Computed values

rubidium sodium thallium fluoride Rb2NaTlF6 (Fm-3m, no. 225) by HSE06 -> calculated direct band gap 5.69 eV, calculated E_g (with SOC) 5.67 eV, calculated SOC-corrected minimum direct gap 5.67 eV
zirconium ruthenium antimonide ZrRu2Sb (P4/mmm, no. 123) by HSE06 (remark: doubtful: it includes the strain energy of another functional's geometry) -> formation energy -0.63 eV per atom
cesium magnesium titanium bromide CsMgTiBr6 (C2, no. 5) by HSE06 -> calculated direct band gap 2.66 eV
intermetallic Y2IrPtGa4 (Amm2, no. 38) by r²SCAN -> ρλ figure of merit along the worst transport axis 20.5 ×10⁻¹⁶ Ω m²
B2C6Ca (Cmcm, no. 63) by r²SCAN -> net spin moment 0.00 Bohr magnetons per atom
(SiO2)0.658(Ta2O5)0.221(Sc2O3)0.121 glass by r²SCAN (remark: a learned potential made the glass) -> energy of formation -3.036 eV per atom
silver bismuth uranium sulfide Ag2Bi2US6 (C2/m, no. 12) by r2SCAN+rVV10 shifted to the HSE06 gap -> long-wavelength limit of the optical refractive index n_∞ 3.09, electronic dielectric constant 9.54, index of refraction at 589 nm 3.47, zero-frequency electronic birefringence Δn(0) 0.440, birefringence value (Δn) at λ = 589 nm 0.741, photon energy hν at the 1 per micron onset of direct absorption 1.89 eV
lanthanum cobalt carbide LaCoC2 (Cc, no. 9), hole-type charge carriers by HSE06 with spin–orbit coupling -> thermopower at 900 K for a doping level of 1e+18 cm⁻³ -41 μV/K, thermopower at 900 K for a doping level of 1e+19 cm⁻³ -18 μV/K, thermopower at 900 K for a doping level of 1e+20 cm⁻³ 159 μV/K, thermopower at 900 K for a doping level of 1e+21 cm⁻³ 135 μV/K